## CsBePO₄ (Pnma, #62), hole carriers
r2SCAN+SOC results
Seebeck coefficient at 300 K (doping 1e+18 per cm³): 654 μV/K
Seebeck coefficient at 300 K (doping 1e+19 per cm³): 455 μV/K
Seebeck coefficient at 300 K (doping 1e+20 per cm³): 257 μV/K
Seebeck coefficient at 300 K (doping 1e+21 per cm³): 73 μV/K

## SrGeO₃ (C2/c, #15), hole carriers
HSE06+SOC results
Seebeck coefficient at 300 K (doping 1e+18 per cm³): 688 μV/K
Seebeck coefficient at 300 K (doping 1e+19 per cm³): 490 μV/K
Seebeck coefficient at 300 K (doping 1e+20 per cm³): 297 μV/K
Seebeck coefficient at 300 K (doping 1e+21 per cm³): 131 μV/K